Simulation summary

TiIn<sub>3</sub>Al<sub>4</sub>N<sub>8</sub> (space group No. 156) / PET-OMat-S (machine-learned potential) / volume of the conventional unit cell (Z = 1) 205.4 Å³ / volume per atom 12.84 Å³
CsV<sub>3</sub>O<sub>6</sub>(TeO<sub>3</sub>)<sub>2</sub> (space group No. 173) / r²SCAN / unit cell volume 520.6 Å³ / number of formula units Z 2 / volume per atom 14.46 Å³
TiSnS4 (space group C2/m) / LDA / cell volume 468.9 Å³ / number of atoms in the cell 24
Pb<sub>5</sub>S<sub>2</sub>Se<sub>2</sub>Te (space group No. 107) / PET-OMAD-S (machine-learned potential) / unit cell volume (20 atoms) 571.0 Å³
Fe<sub>3</sub>MnB<sub>2</sub> (space group No. 42) / PET-OMat-S (machine-learned potential) / unit cell volume (Z = 4) 216.5 Å³
BeZnSi<sub>2</sub>As<sub>4</sub> (space group No. 121) / PET-OMAD-S (machine-learned potential) / conventional cell volume (16 atoms) 319.8 Å³
beta-Bi<sub>2</sub>Pd / LDA / unit cell volume (6 atoms) 143.7 Å³
Sr<sub>7</sub>H<sub>12</sub>F<sub>2</sub> (space group No. 174) / r²SCAN / volume of the unit cell (Z = 1) 308.7 Å³
HfW2ZrSi4 (space group Pm) / GGA-PBEsol / unit-cell volume 247.6 Å³ / number of atoms in the cell 16
AgPt (space group No. 129) / SCAN / cell volume (Z = 2) 62.92 Å³
TaNb<sub>3</sub>C<sub>2</sub>N<sub>2</sub> (space group No. 139) / PET-OMAD-S (machine-learned potential) / volume of the unit cell 171.8 Å³ / number of formula units Z 2
Zr<sub>2</sub>Sb (space group No. 194) / r²SCAN / unit-cell volume (Z = 2) 132.2 Å³ / volume per atom 22.03 Å³
CaOs2B2 (space group Fdd2) / r²SCAN / unit cell volume 584.0 Å³ / number of atoms in the cell 40
Cs<sub>3</sub>La<sub>3</sub>S<sub>3</sub>Te<sub>2</sub>Se (space group No. 8) / BEEF-vdW / cell volume (Z = 2) 905.8 Å³ / volume per atom 37.74 Å³
Sr2IrRhN2 (space group Pmmm) / HISS / volume of the unit cell (6 atoms) 110.0 Å³
Ba<sub>5</sub>PbSr<sub>2</sub>Ta<sub>4</sub>O<sub>18</sub> (space group No. 174) / r²SCAN+rVV10 / unit cell volume 486.2 Å³ / number of formula units Z 1
Sc<sub>3</sub>AlN<sub>4</sub> (space group No. 10) / GGA-PBEsol / unit-cell volume 168.9 Å³ / number of formula units Z 2
Tl4Bi (space group P-3m1) / r²SCAN+SOC / volume of the conventional unit cell (5 atoms) 153.4 Å³
InGa<sub>3</sub>Al<sub>3</sub>As<sub>7</sub> (space group No. 160) / PET-OMAD-S (machine-learned potential) / volume of the conventional unit cell (hexagonal axes) 989.6 Å³ / number of atoms in the cell 42 / volume per atom 23.56 Å³
SrPb<sub>4</sub>O<sub>5</sub> (space group No. 12) / GGA-PBEsol / unit cell volume (20 atoms) 347.1 Å³
L21 Co<sub>2</sub>FeAl / optB88-vdW / unit cell volume (Z = 4) 183.4 Å³
CsLiZn<sub>3</sub>Se<sub>4</sub> (space group No. 160) / r²SCAN / cell volume (hexagonal axes, 27 atoms) 664.5 Å³
CdO (space group Pm-3n) / LDA / unit cell volume 231.0 Å³ / number of formula units Z 6
LaCu<sub>4</sub>Ga (space group No. 65) / r²SCAN / unit-cell volume 193.3 Å³ / number of formula units Z 2 / volume per atom 16.11 Å³